r2SCAN run on SrNiSn3 (space group I4mm) finished: cell volume V = 245.3 Å³, number of atoms in the cell = 10
r²SCAN+rVV10 run on NaPbBiCl6 (space group P-6, No. 174) finished: unit cell volume (9 atoms) = 212.1 Å³
r2SCAN run on LaRuSbO6 (space group P312) finished: conventional cell volume (9 atoms) = 124.7 Å³, volume per atom = 13.86 Å³
SevenNet-0 (machine-learned potential) run on BaNbP2O8 (space group P-3m1, No. 164) finished: cell volume V = 183.4 Å³, number of atoms in the cell = 12
PBE run on cubic CsPbBr3 finished: unit cell volume = 216.2 Å³, number of formula units Z = 1
PBE run on Mg4ZnO5 (space group C2/m, No. 12) finished: volume of the conventional unit cell (20 atoms) = 194.0 Å³
LDA run on CsCl-type RuSi finished: unit-cell volume = 24.31 Å³, number of formula units Z = 1
PBEsol run on SbBPAs (space group R3m, No. 160) finished: cell volume (hexagonal axes, Z = 3) = 216.9 Å³
HSE06 run on Mn2N (space group P63/mmc, No. 194) finished: cell volume (6 atoms) = 50.86 Å³
r2SCAN run on TiGeO4 (space group Cmmm, No. 65) finished: volume of the unit cell (12 atoms) = 119.1 Å³
r²SCAN+SOC run on NbSi2C3 (space group Imm2, No. 44) finished: conventional cell volume (12 atoms) = 138.7 Å³
PBEsol run on SrCaPtCuAl4 (space group Pm) finished: cell volume (8 atoms) = 161.5 Å³
PBEsol run on CsAuClF2 (space group C2/m, No. 12) finished: conventional cell volume (20 atoms) = 541.1 Å³
r2SCAN run on Mg2InRuO6 (space group R3, No. 146) finished: volume of the conventional unit cell (hexagonal axes, 30 atoms) = 328.2 Å³
r2SCAN run on LiSr2AlSb2Se (space group P2/m, No. 10) finished: conventional cell volume = 403.3 Å³, number of formula units Z = 2
PET-MAD-S 1.6 (machine-learned potential) run on SnGeSeTe (space group R3m, No. 160) (remark: doubtful: it relaxed to a cell whose proportions differ from the given one's by over 8%) finished: unit-cell volume (hexagonal axes) = 341.4 Å³, number of formula units Z = 3
r²SCAN+rVV10 run on In2BN2Sb (space group P3m1, No. 156) finished: cell volume V (Z = 2) = 205.6 Å³
r2SCAN run on U3NiRu2Al3 (space group P-62m, No. 189) finished: cell volume (9 atoms) = 163.3 Å³
r²SCAN+rVV10 run on Cd5TeSe4 (space group P3m1) finished: volume of the unit cell = 591.6 Å³, number of atoms in the cell = 20
vdW-DF-cx run on Sn4As2Te (space group R-3m, No. 166) finished: unit-cell volume (hexagonal axes) = 563.6 Å³, number of atoms in the cell = 21
r²SCAN+D3(BJ) run on fcc Ar (space group Fm-3m) finished: cell volume (4 atoms) = 148.5 Å³, volume per atom = 37.13 Å³
r2SCAN run on Dy4RhAl (space group F-43m) finished: volume of the unit cell = 2416 Å³, number of atoms in the cell = 96, volume per atom = 25.17 Å³
r2SCAN run on YAu2Sn (space group Fm-3m, No. 225) finished: unit cell volume (Z = 4) = 342.9 Å³
PBE+U run on TbCrO3 (space group Pnma) finished: cell volume V (20 atoms) = 229.0 Å³
r2SCAN run on Y3Ni6Sn5 (space group Immm, No. 71) finished: unit-cell volume = 509.6 Å³, number of atoms in the cell = 28
r²SCAN+U run on Rb4VF6 (space group R-3c, No. 167) finished: cell volume (hexagonal axes) = 1265 Å³, number of atoms in the cell = 66
PET-OMat-S (machine-learned potential) run on Al4NPSb2 (space group R3m) finished: conventional cell volume (hexagonal axes) = 534.4 Å³, number of atoms in the cell = 24
r²SCAN+rVV10 run on Ge (space group Cmcm, No. 63) finished: unit cell volume (24 atoms) = 584.6 Å³, volume per atom = 24.36 Å³
r2SCAN run on CdMgZn3O5 (space group P1, No. 1) finished: cell volume = 126.3 Å³, number of formula units Z = 1, volume per atom = 12.63 Å³
MACE-MPA-0 (machine-learned potential) run on Cs3InP2 (space group Ibam, No. 72) finished: unit cell volume = 934.8 Å³, number of formula units Z = 4, volume per atom = 38.95 Å³
rVV10 run on R-Nb2O5 (space group C2/m, No. 12) finished: unit cell volume (Z = 2) = 201.8 Å³, volume per atom = 14.41 Å³
PBEsol run on Be2CdHgS4 (space group I-4, No. 82) finished: conventional cell volume = 298.7 Å³, number of formula units Z = 2